Simulation summary

At the r2SCAN+rVV10 level, the (001) face of tetragonal BaAu2S2 [I41/amd, tetragonal] (half a layer of BaS2 termination above 2 Au, from the bulk band edges) shows a conduction band minimum below the vacuum level of 2.99 eV.